Simulation summary

With r²SCAN+rVV10, we obtain for MnSeTe (space group P3m1, #156) a unit-cell parameter a of 3.738 Å, a unit-cell edge length c of 5.820 Å, a ρ of 6.166 g/cm3 and a mean nearest-neighbor separation of 2.574 Å.
With r²SCAN+rVV10, we obtain for RbLiSr2I6 (space group R3) an E above hull of 68 meV atom⁻¹, a cohesive energy of 3.24 eV atom⁻¹, a ρ of 3.91 g/cm3 and a formation energy with SOC of -1.719 eV atom⁻¹.
Calculations on NbRh2 (space group Cmcm, #63) with HSE06 yield a formation energy from the elements of -0.58 eV atom⁻¹.
Calculations on (NH4)3Zr2(SO4)F9·2H2O (space group C2/m, #12) with r²SCAN+rVV10 yield an absolute value of the nuclear quadrupole coupling constant of sulfur of 1.07 MHz and a highest S NQR frequency of 0.572 MHz.
With r2SCAN, we obtain for CaRhZn4 (space group Pmma) a volume-normalised absorption cross-section of a small spherical particle in water over 400–700 nm of 23 μm²/μm³ and a volume-normalised absorption cross-section of a small spherical particle in water over 700–1350 nm of 3.8 μm²/μm³.
With r2SCAN, we obtain for ordered In0.125Al0.875N (space group Cm, #8) a m* of holes at 3° from the a-axis of 1.9 m₀, a hole mass along the b-axis of 2.6 m₀ and a hole effective mass m_h* at 3° from the (001) normal of 3.2 m₀.
With r²SCAN+rVV10 with HSE06 band edges, we obtain for MoSi2 (110) deposited on FeAs2 (010) (remark: this method failed a lab check: a barrier's change between two metals on one substrate) a Schottky barrier height for electrons of 0.35 eV and a Schottky barrier height for holes of 0.97 eV.
Calculations on Zn5Mn4O9 (space group Cmc21, #36) with r2SCAN yield a formation energy from the elements of -1.75 eV atom⁻¹.
With r²SCAN+rVV10, we obtain for Y7PdSe5 (space group Cmcm) a bulk resistivity times mean free path along the axis where the product is largest of 56.4 ×10⁻¹⁶ Ω m².
With r²SCAN+U shifted to the HSE06 gap, we obtain for CaCr2F10 (space group C2, #5) a n (E ∥ c, λ = 589 nm) of 1.46, a real part of the refractive index for E ∥ b at 589 nm of 1.61 and an index of refraction for 589 nm light polarized perpendicular to the bc-plane of 1.64.
With PBEsol, we obtain for Co2Pd2Si (space group Cmmm, #65) a volume per atom of 13.2 Å³ per atom.
With PBEsol, we obtain for Ca3Sc2O6 (space group I4/mmm) (at 6 GPa) a volume per atom of 12.9 Å³ per atom.
With r²SCAN+rVV10, we obtain for K2AgSbCl6 (space group P-1, #2) an E above hull of 27 meV atom⁻¹, a cohesive energy of 3.07 eV atom⁻¹, a ρ of 3.11 g/cm3 and a formation energy with SOC of -1.492 eV atom⁻¹.
With r2SCAN, we obtain for Fe4SnP12 (space group Im-3, #204) a DOS-weighted average of E − E_F over occupied P 3p states of -4.19 eV.
With r2SCAN, we obtain for TiVW (space group P4/nmm, #129) an ε_2 at 0.5 eV excluding the intraband (Drude) term of 73, an ε_2 at 0.75 eV excluding the intraband (Drude) term of 53, an ε_2 at 1 eV excluding the intraband (Drude) term of 39, an ε_2 at 1.25 eV excluding the intraband (Drude) term of 39, an ε_2 at 1.5 eV excluding the intraband (Drude) term of 31 and an ε_2 at 2 eV excluding the intraband (Drude) term of 22.
Calculations on ordered Mg0.5Cd0.5S (space group P4/mmm, #123) with r²SCAN+SOC yield a valence-band spin splitting Δ_v of 0.00 meV, a VB spin-splitting coefficient α of 0.00 eV Å, a conduction band spin-splitting energy of 0.00 meV and a spin-splitting coefficient α for conduction electrons of 0.00 eV Å.
Calculations on UOs2 (space group Fd-3m, #227) with r2SCAN yield an EFG tensor eigenvalue V_zz for U of 0.00 ×10²¹ V/m².
Calculations on Mg2Rh4InSn (space group P4/mmm, #123) with r2SCAN yield an EFG tensor eigenvalue V_zz for Sn of 0.28 ×10²¹ V/m² and a Sn quadrupolar asymmetry parameter η_Q of 0.00.
Calculations on Ba2MgP2 (space group Ibam, #72) (T = 600 K) with r²SCAN+rVV10 yield a κ_lat of 1.1 W m⁻¹ K⁻¹, a k_L (no isotope scattering) of 1.1 W m⁻¹ K⁻¹, a κ_lat (grain size 100 nm) of 0.92 W m⁻¹ K⁻¹, a phonon thermal diffusivity of 0.81 mm²/s, a volumetric specific heat at constant volume of 1.37 MJ/(m³ K) and a heat-capacity-weighted anharmonic phonon linewidth as a percentage of frequency of 5.6.
Calculations on Cu2Ga2STe3 (space group C2) (+1% biaxial strain in the (001) plane) with PBEsol yield a lowest zone-centre optic mode frequency (negative when imaginary) of 60.51 cm^-1.
With r²SCAN+rVV10 with HSE06 band edges, we obtain for antisite S on the Al sublattice in MgAl2S4 (space group R-3m, #166) an ε(0/1-) − E_v of 1.15 eV, an E_c − ε(0/1-) of 1.83 eV, an ε(1-/2-) − E_v of 2.13 eV, an E_c − ε(1-/2-) of 0.85 eV, an ε(2-/3-) − E_v of 2.14 eV and an E_c − ε(2-/3-) of 0.84 eV.
Calculations on KRh2SbAs (space group I4mm) with r2SCAN yield a Fermi-level density of states of 0.30 per eV per atom.
With r2SCAN, we obtain for PbGdF5 (space group C2/c, #15) an E above hull of 10 meV atom⁻¹, a cohesive energy of 5.21 eV atom⁻¹, a ρ of 7.57 g/cm3 and a formation energy with SOC of -3.549 eV atom⁻¹.
With r2SCAN, we obtain for Ba2SrCaPt (space group P4/mmm, #123) a N(E_F) including spin-orbit coupling of 0.73 per eV per atom.
Calculations on BaGa4O7 (space group C2/c) with r²SCAN's bands fitted to HSE06's (with spin-orbit coupling) yield a HSE06+SOC band gap of the bands used of 4.24 eV.
With r2SCAN, we obtain for CaBiO3 (space group P21/c, #14) a Bi–O nearest-neighbor distance of 2.10 Å and a Ca–O nearest-neighbor distance of 2.33 Å.
With PBEsol, we obtain for neutral interstitial N in YIrAsO (space group P4/nmm, #129) (32-site supercell) a N(E) within ~0.4 eV of E_F of 0.221 states/eV per atom.
Calculations on the Ba2CaWO6(110) surface (space group I4/m, #87) with r²SCAN+U yield a surface formation energy of 1.06 J/m^2.
Calculations on migration of the N interstitial in ordered In0.5Ga0.5As (space group P-4m2, #115) (ordered zinc-blende, neutral, unpaired electrons: 1) with HSE06 (remark: In r2SCAN, at the highest saddle, a mostly filled level lies 0.45 eV above the host's conduction edge, so with that method's gap the defect may not hold this charge there) yield a migration energy barrier E_m parallel to the (0 0 1) plane of 0.79 eV.
Calculations on Sn2GeTe3 (space group C2/c, #15) with r2SCAN yield a volume per atom of 30.4 Å³ per atom.
Calculations on Sr on the Rb site in Cs2RbAlCl6 (space group Fm-3m, #225) (site fraction 1/4) with r²SCAN+D3(BJ) yield a calculated largest energy gap near the Fermi level of 5.225 eV and a calculated E_LUMO − E_HOMO of 0.000 eV.
With PBEsol+SOC, we obtain for Ni3Fe (space group P63/mmc, #194) a net magnetic moment μ of 1.16 Bohr magnetons per atom. In experiments on Fe0.25Ni0.75 (Pm-3m), the saturation moment per atom is 1.22 μB (single crystal, 300 K, atomically ordered, volume magnetization).